DFT results

1. Nb8Mo (I4/mmm): r2SCAN cell volume per atom 17.7 Å3/atom
2. PuCu2P2 (P-3m1): r2SCAN cell volume per atom 17.0 Å3/atom